InAlGa2TeSe3 (Cm); B1WC; theoretical bandgap 1.44 eV
orthorhombic YFeO3 (Pnma); vdW-DF3-opt2; theoretical min. direct gap 0.45 eV; vs measured: band gap = 2.6 eV (n-type)
P4S5 (P21); r2SCAN+rVV10; occupation n_3p per P atom 3.0; occupation n_3p per S atom 4.4; band center ε_3p − E_VBM of occupied S states -2.72 eV
MnSn3Br8 (R-3m); r2SCAN+U+rVV10; DOS effective mass md* of the conduction band 1.2 mₑ; effective conduction band density of states (300 K) 3.3e+19 per cm³; energy offset of the next same-spin conduction band 0.28 eV; effective hole mass 2.4 mₑ; valence band DOS mass 5.3 mₑ; effective density of states in the valence band at 300 K 3.1e+20 per cm³